Computed values

crystal; space group; method; result
tetragonal CoHf₂; I4/mcm; DFT-PBEsol; cell volume (12 atoms) 208.0 Å³
hexagonal AlLuSc₂O₆; P-6m2; DFT-PBEsol; cell volume (Z = 1) 119.0 Å³
rhombohedral AlPd₂La; R-3m; DFT-r2SCAN; "cell volume (hexagonal axes, 12 atoms) 250.8 Å³; volume per atom 20.90 Å³"
rhombohedral Al₃GaAs₄; R3m; PET-MAD-S 1.6 (machine-learned potential); "cell volume (hexagonal axes) 549.4 Å³; number of atoms in the cell 24"
hexagonal Ga₂BaO₄; P6₃22; DFT-r2SCAN; cell volume (Z = 2) 223.6 Å³
rhombohedral Ga₃AlP₄; R3m; DFT-PBEsol; "cell volume (hexagonal axes) 484.4 Å³; number of atoms in the cell 24"
tetragonal PdZr₂Sb₃; P-4m2; DFT-r2SCAN; "cell volume 135.1 Å³; number of atoms in the cell 6"
Sr2MgP2; Cmc21; rev-vdW-DF2; "cell volume 540.5 Å³; number of atoms in the cell 20"